| compound | space group | method | mass density [g/cm3] | energy relative to the most stable decomposition products [meV per atom] |
|---|---|---|---|---|
| cesium iron zirconium fluoride CsFeZrF7 | Cmcm | r2SCAN+U | 4.43 | 14 |